DFT results

formula  symmetry  experimental value  functional  mean electronic relative permittivity  long-wavelength refractive index (mean over directions)
β-SbO₂  C2/c  SbO2 (cervantite, Pna21): refractive index 2 (at 589 nm, single value listed)  PBEsol  5.466  2.338